{"formula": "orthorhombic Ac1 O4 Ta1", "sg": "Cmc21", "xc": "r2SCAN", "unit cell volume (24 atoms) [Å³]": 341.5, "volume per atom [Å³]": 14.23}
{"formula": "tetragonal Ba2 O9 Sr1 Ti3", "sg": "P4mm", "xc": "LDA", "unit cell volume [Å³]": 181.7, "number of atoms in the cell": 15, "volume per atom [Å³]": 12.11}
{"formula": "monoclinic Ag1 Al3 Zn2", "sg": "P2/m", "xc": "r2SCAN", "unit cell volume (Z = 1) [Å³]": 94.88}
{"formula": "orthorhombic Cl3 Ga1", "sg": "Cmce", "xc": "optB86b-vdW", "unit cell volume [Å³]": 861.4, "number of formula units Z": 8, "volume per atom [Å³]": 26.92}
{"formula": "tetragonal Ag1 Ca2 Cd1", "sg": "P4/mmm", "xc": "HSEsol", "unit cell volume (4 atoms) [Å³]": 105.3, "volume per atom [Å³]": 26.32}
{"formula": "orthorhombic Ba3 S1 Se2", "sg": "Immm", "xc": "PBEsol", "unit cell volume [Å³]": 409.6, "number of atoms in the cell": 12}
{"formula": "cubic Bi1 Ce1 Pt1", "sg": "F-43m", "xc": "r2SCAN", "unit cell volume (Z = 4) [Å³]": 323.8, "volume per atom [Å³]": 26.98}
{"formula": "rhombohedral Co9 H3 Ni4", "sg": "R-3m", "xc": "r2SCAN", "unit cell volume (hexagonal axes, Z = 3) [Å³]": 436.8}